DFT results

Calculations on BiMnIn$_{2}$S$_{6}$ [P2$_{1}$/m, no. 11] with r2SCAN+rVV10 yield a shear modulus of 18.1 GPa, a Young's modulus of 46.5 GPa, a Poisson ratio of 0.29, a density of 4.69 g/cm³, a hydrostatic bulk modulus of 35.6 GPa and a universal anisotropy index of 0.99.